Computed values

Q: What does r²SCAN give for ScAg<sub>3</sub>As<sub>2</sub>O<sub>8</sub> (space group C2/m)?
A: The d<sub>min</sub>(Sc–first shell) is 2.101 angstrom and the maximum distance from Sc to its first-shell neighbors is 2.112 angstrom.